DFT results

alpha-lithium nitridoborate | r²SCAN+rVV10 | total magnetic moment per formula unit: 0.00 μB
CoLa (Cmcm) | DFT-PBEsol | total magnetic moment: 0.48 μB per formula unit
SrMnGa3 (Pm-3m) | DFT-PBEsol | total spin moment per formula unit: 0.00 μB
NiFe2Bi3O9 (C2/m) | PBE+U | net moment: 0.00 μB/formula unit
Ni4SrO8 (R-3m) | r²SCAN+U | magnetic moment per formula unit: 0.00 μB
Ba2HOBr (Cmme) | r²SCAN+rVV10 | M_tot: 0.00 μB per formula unit
FeLaCa2O6 (Fm-3m) | DFT-PBEsol (remark: not the ground state) | magnetic moment: 3.0 μB per formula unit
Fe2CoRh (P4/mmm) | DFT-PBE | net magnetic moment: 8.69 μB/formula unit